Calculations on TiNiSi2 (P4/nmm) with PET-OMAD-S (machine-learned potential) yield a lowest optical phonon at the zone centre (negative if imaginary) of 150.1 cm⁻¹, a mean linear thermal expansion coefficient at 300 K of 9.304 10⁻⁶/K, a mean Grüneisen parameter at 300 K of 1.386, a heat capacity at constant pressure at 300 K of 88.08 J/(mol K) and an entropy at 298.15 K of 90.64 J/(mol K).
With GGA-PBEsol, we obtain for wurtzite MgTe a lowest optical phonon at the zone centre (negative if imaginary) of 36.36 cm⁻¹, a mean linear thermal expansion coefficient at 300 K of 3.121 10⁻⁶/K, a thermal expansion coefficient across the c axis at 300 K of 4.333 10⁻⁶/K, a mean Grüneisen parameter at 300 K of 0.291, a heat capacity at constant pressure at 300 K of 47.02 J/(mol K) and an entropy at 298.15 K of 78.26 J/(mol K). Experiment gives it a standard entropy of 74.5 J/(mol K) (hexagonal, 298 K).
Calculations on YZrNi8B2 (P6/mmm) with r²SCAN, quasi-harmonic to first order, at constant pressure, with the electrons' part, if any yield a heat capacity at constant pressure at 300 K by r2SCAN of 269 J/(mol K).
Calculations on Sc2ZnS (Cmcm) with r²SCAN yield an energy above hull of 21 meV/atom, a cohesive energy of 4.36 eV/atom, a states at Fermi level of 0.58 per eV per atom, an unenhanced Sommerfeld coefficient of 5.52 mJ/(mol K²) and a density of 4.21 g/cm³.
Calculations on Ni2RhIr3 (C2/c) with r²SCAN yield an energy above hull of 37 meV/atom, a cohesive energy of 6.01 eV/atom, a states at Fermi level of 1.08 per eV per atom, an unenhanced Sommerfeld coefficient of 15.24 mJ/(mol K²), a density of 16.96 g/cm³ and a formation energy with spin-orbit coupling of 0.002 eV/atom.
Calculations on CoRu2Au (P4/mmm) with PBEsol+DMFT yield an electronic heat capacity coefficient γ of 28.716 mJ/(mol K²).
Calculations on NbCoRh (Cmcm) with r²SCAN yield an energy above hull of 75 meV/atom, a cohesive energy of 5.77 eV/atom, a states at Fermi level of 0.78 per eV per atom, an unenhanced Sommerfeld coefficient of 5.55 mJ/(mol K²) and a density of 10.13 g/cm³.
Calculations on Ca2AuSi3 (Fmmm) with r²SCAN yield an energy above hull of 0.0 meV/atom, a cohesive energy of 4.29 eV/atom, a states at Fermi level of 0.12 per eV per atom, an unenhanced Sommerfeld coefficient of 1.68 mJ/(mol K²), a density of 4.71 g/cm³ and a formation energy with spin-orbit coupling of -0.702 eV/atom.
With PET-OMAD-S (machine-learned potential), we obtain for ordered AlP0.8As0.2 (Imm2) a lowest optical phonon at the zone centre (negative if imaginary) of 83.94 cm⁻¹, a mean linear thermal expansion coefficient at 300 K of 2.525 10⁻⁶/K, a mean Grüneisen parameter at 300 K of 0.361, a heat capacity at constant pressure at 300 K of 42.06 J/(mol K) and an entropy at 298.15 K of 46.48 J/(mol K).
Calculations on SrPt2B2C (I4/mmm) with r²SCAN yield an energy above hull of 39 meV/atom, a cohesive energy of 6.09 eV/atom, a states at Fermi level of 0.13 per eV per atom, an unenhanced Sommerfeld coefficient of 1.86 mJ/(mol K²), a density of 10.52 g/cm³ and a formation energy with spin-orbit coupling of -0.546 eV/atom.
With r²SCAN+U, we obtain for Cr2(SO4)3 (R-3) a vibrational entropy (50 K) of 15 J/(mol K), a vibrational entropy (100 K) of 60 J/(mol K), a vibrational entropy (200 K) of 163 J/(mol K), a vibrational entropy (298 K) of 255 J/(mol K), a vibrational entropy (600 K) of 474 J/(mol K) and a vibrational entropy (1000 K) of 668 J/(mol K). Measurements on Cr2(SO4)3 (R-3) find a standard entropy of 259 J/(mol K) (298 K).
With r²SCAN+U+rVV10, we obtain for Ni3BrCl7 (Cm) an energy above hull of 184 meV/atom, a states at Fermi level of 0.47 per eV per atom, an unenhanced Sommerfeld coefficient of 12.2 mJ/(mol K²) and a density of 3.61 g/cm³.